{"compound": "MnKHP3O10", "space_group": "C2/c, No. 15", "method": "r2SCAN+U", "remark": "has imaginary modes", "most imaginary phonon frequency [cm-1]": -411, "highest phonon frequency [cm-1]": 1448, "highest longitudinal phonon frequency at gamma [cm-1]": 1448}
{"compound": "Ag2BaSiSe4", "space_group": "I-42m, No. 121", "method": "r2SCAN+rVV10", "remark": "has imaginary modes", "most imaginary phonon frequency [cm-1]": -15, "highest phonon frequency [cm-1]": 428, "highest longitudinal phonon frequency at gamma [cm-1]": 428}
{"compound": "HfIn2F6", "space_group": "P-3m1, No. 164", "method": "r2SCAN+rVV10", "remark": "has imaginary modes", "most imaginary phonon frequency [cm-1]": -24, "highest phonon frequency [cm-1]": 632}
{"compound": "AuAgBaTe2", "space_group": "Cmme, No. 67", "method": "r2SCAN+rVV10", "remark": "has imaginary modes", "most imaginary phonon frequency [cm-1]": -49, "highest phonon frequency [cm-1]": 199, "highest longitudinal phonon frequency at gamma [cm-1]": 198}
{"compound": "WErO4Cl", "space_group": "C2/m, No. 12", "method": "r2SCAN", "remark": "has imaginary modes", "most imaginary phonon frequency [cm-1]": -11, "highest phonon frequency [cm-1]": 1015, "highest longitudinal phonon frequency at gamma [cm-1]": 1010}
{"compound": "PtC4N2H16Cl6", "space_group": "Immm, No. 71", "method": "r2SCAN+rVV10", "remark": "has imaginary modes", "most imaginary phonon frequency [cm-1]": -63, "highest phonon frequency [cm-1]": 3380, "highest longitudinal phonon frequency at gamma [cm-1]": 3380}
{"compound": "VBi2AgO6", "space_group": "R3, No. 146", "method": "r2SCAN", "remark": "has imaginary modes", "most imaginary phonon frequency [cm-1]": -42, "highest phonon frequency [cm-1]": 741, "highest longitudinal phonon frequency at gamma [cm-1]": 740}
{"compound": "In3VO6", "space_group": "R-3", "method": "r2SCAN+U", "remark": "has imaginary modes", "most imaginary phonon frequency [cm-1]": -128, "highest phonon frequency [cm-1]": 669}
{"compound": "TiMgO3", "space_group": "I4/mcm, No. 140", "method": "r2SCAN", "remark": "has imaginary modes", "most imaginary phonon frequency [cm-1]": -268, "highest phonon frequency [cm-1]": 975, "highest longitudinal phonon frequency at gamma [cm-1]": 975}
{"compound": "beta-VAg3O4", "method": "r2SCAN", "remark": "has imaginary modes", "most imaginary phonon frequency [cm-1]": -37, "highest phonon frequency [cm-1]": 830, "highest longitudinal phonon frequency at gamma [cm-1]": 825}
{"compound": "SrCuScTeSe2", "space_group": "Cmcm", "method": "r2SCAN+rVV10", "remark": "has imaginary modes", "most imaginary phonon frequency [cm-1]": -27, "highest phonon frequency [cm-1]": 261, "highest longitudinal phonon frequency at gamma [cm-1]": 261}
{"compound": "GaIn2F8", "space_group": "C2/m, No. 12", "method": "r2SCAN", "remark": "has imaginary modes", "most imaginary phonon frequency [cm-1]": -162}
{"compound": "Ga2NpF6", "space_group": "P-3m1", "method": "r2SCAN+rVV10", "remark": "has imaginary modes", "most imaginary phonon frequency [cm-1]": -37, "highest phonon frequency [cm-1]": 543, "highest longitudinal phonon frequency at gamma [cm-1]": 542}
{"compound": "AgMgF3", "space_group": "R-3c", "method": "r2SCAN", "remark": "has imaginary modes", "most imaginary phonon frequency [cm-1]": -28, "highest phonon frequency [cm-1]": 567, "highest longitudinal phonon frequency at gamma [cm-1]": 567}
{"compound": "TaSnF7", "space_group": "P2_1/m, No. 11", "method": "r2SCAN+rVV10", "remark": "has imaginary modes", "most imaginary phonon frequency [cm-1]": -38, "highest phonon frequency [cm-1]": 684, "highest longitudinal phonon frequency at gamma [cm-1]": 684}
{"compound": "ScYO3", "space_group": "P6_3/mmc, No. 194", "method": "r2SCAN", "remark": "has imaginary modes", "most imaginary phonon frequency [cm-1]": -88, "highest phonon frequency [cm-1]": 696, "highest longitudinal phonon frequency at gamma [cm-1]": 696}
{"compound": "CaAg2C2O6", "space_group": "P-3, No. 147", "method": "r2SCAN+rVV10", "remark": "has imaginary modes", "most imaginary phonon frequency [cm-1]": -28, "highest phonon frequency [cm-1]": 1511, "highest longitudinal phonon frequency at gamma [cm-1]": 1511}
{"compound": "Ag3ScP2O8", "space_group": "C2/m, No. 12", "method": "r2SCAN", "remark": "has imaginary modes", "most imaginary phonon frequency [cm-1]": -82, "highest phonon frequency [cm-1]": 1161, "highest longitudinal phonon frequency at gamma [cm-1]": 1161}
{"compound": "V2Cr2OF6", "space_group": "Fd-3m, No. 227", "method": "r2SCAN+U", "remark": "has imaginary modes", "most imaginary phonon frequency [cm-1]": -97, "highest phonon frequency [cm-1]": 566, "highest longitudinal phonon frequency at gamma [cm-1]": 544}
{"compound": "SnSb2F8", "space_group": "C2/m, No. 12", "method": "r2SCAN+rVV10", "remark": "has imaginary modes", "most imaginary phonon frequency [cm-1]": -83, "highest phonon frequency [cm-1]": 551, "highest longitudinal phonon frequency at gamma [cm-1]": 546}
{"compound": "TaCr3Ag2S8", "space_group": "R-3m, No. 166", "method": "r2SCAN", "remark": "has imaginary modes", "most imaginary phonon frequency [cm-1]": -19}
{"compound": "AgSbS2O8", "space_group": "R-3, No. 148", "method": "r2SCAN", "remark": "has imaginary modes", "most imaginary phonon frequency [cm-1]": -115, "highest phonon frequency [cm-1]": 1271, "highest longitudinal phonon frequency at gamma [cm-1]": 1271}
{"compound": "AsTeO5", "space_group": "C2/c", "method": "r2SCAN", "remark": "has imaginary modes", "most imaginary phonon frequency [cm-1]": -622}
{"compound": "Tb3Si2O6Cl5", "space_group": "C2/m, No. 12", "method": "r2SCAN", "remark": "has imaginary modes", "most imaginary phonon frequency [cm-1]": -113, "highest phonon frequency [cm-1]": 1152, "highest longitudinal phonon frequency at gamma [cm-1]": 1152}